* Ra₂PbTiO₆ [P4mm, no. 99]: DFT (r2SCAN) electron effective mass for density of states calculations 0.44 mₑ, DOS effective mass md* for holes 4.48 mₑ, smallest splitting between the lowest and next conduction bands near the conduction band minimum 2.70 eV, lightest principal electron mass 0.38 mₑ, largest principal value of the conduction-band effective mass tensor 0.64 mₑ, energy separation between the CBM and the opposite-spin conduction band edge 0.00 eV
* MgZn4O5 [P3m1]: r²SCAN+rVV10 electron effective mass for density of states calculations 0.28 mₑ, DOS effective mass md* for holes 2.80 mₑ, smallest splitting between the lowest and next conduction bands near the conduction band minimum 0.39 eV, lightest principal electron mass 0.24 mₑ, largest principal value of the conduction-band effective mass tensor 0.51 mₑ, energy separation between the CBM and the opposite-spin conduction band edge 0.00 eV